Calculated properties

## SrPtO3 (P6322)
r2SCAN results
cell volume V: 154.3 Å³
number of atoms in the cell: 10
volume per atom: 15.43 Å³

## CdSnF6 (Fm-3m)
PET-MAD-S 1.6 (machine-learned potential) results
cell volume (32 atoms): 584.5 Å³